- RhPdSn2 [Pmc21]: r²SCAN E_form -0.51 eV per atom
- Sc2MgRh2 [Immm]: r²SCAN N(EF) 0.56 per eV per atom